BaMnTeO6 [P312, no. 149] (double counting: following, kelvin: 600, wavelength: 200) was studied in r2SCAN+DMFT at 600 K with no U on the anions, where its band gap in the paramagnetic state (DMFT optics) equals 2.0 eV.